1. Na2AuCoO4 in Pm, +2% biaxial strain in the (100) plane: PBEsol+U largest spin moment on one atom 1.673 μB
2. rhombohedral ScIn2CrS6 in R3: r2SCAN+rVV10 largest spin moment on one atom 2.844 μB